Task: estimate the r2SCAN result for RhIrSb2Se2 [P21].
Answer: magnetic moment per formula unit 0.00 μB

Task: estimate the r2SCAN result for tetragonal Al₂CoNi [P4/mmm, #123].
Answer: magnetic moment per formula unit 1.02 μB

Q: What does r²SCAN+rVV10 give for tetragonal IrSi₃Th [I4mm, #107]?
A: The magnetic moment per formula unit is 0.00 μB.

Task: estimate the HSE06+D3 result for trigonal Ca₂S₃Sb₂Te₂ [P3̄m1, #164].
Answer: magnetic moment per formula unit 0.00 μB

Task: estimate the r2SCAN result for orthorhombic LuO₃Sb [Pnma, #62].
Answer: magnetic moment per formula unit 0.00 μB

Task: estimate the HISS result for Fe4MnPd3 [P4/mmm] (remark: another spin order may be lower).
Answer: magnetic moment per formula unit 17.73 μB

Q: What does r²SCAN+rVV10 give for spinel CdSe₄Y₂ [Fd3̄m, #227]?
A: The magnetic moment per formula unit is 0.00 μB.

Q: What does r2SCAN give for Ho2VO4(PO4) [I-4m2] (remark: 4f moments left out)?
A: The magnetic moment per formula unit is 0.00 μB.

Task: estimate the r²SCAN+rVV10 result for defect chalcopyrite CdGa₂Te₄ [I4̄, #82].
Answer: magnetic moment per formula unit 0.00 μB

Q: What does r2SCAN give for Li2CeP2 [P-3m1]?
A: The magnetic moment per formula unit is 0.00 μB.

Task: estimate the r²SCAN+rVV10 result for monoclinic As₃SbTe₆ [P2₁/m, #11].
Answer: magnetic moment per formula unit 0.00 μB

Q: What does PBE give for trigonal NiPt₂Rh [P3m1, #156] (remark: another spin order may be lower)?
A: The magnetic moment per formula unit is 2.08 μB.

Q: What does r2SCAN give for cubic CoGaOsZr [F4̄3m, #216]?
A: The magnetic moment per formula unit is 0.01 μB.

Q: What does r2SCAN give for rhombohedral CCaO₃ [R3m, #160]?
A: The magnetic moment per formula unit is 0.00 μB.

Q: What does r2SCAN give for Tc2FeSi [Pmn21] (remark: the magnetic order is undecided)?
A: The magnetic moment per formula unit is 0.00 μB.

Q: What does r²SCAN+U+rVV10 give for CuNiO2 [C2/m]?
A: The magnetic moment per formula unit is 0.00 μB.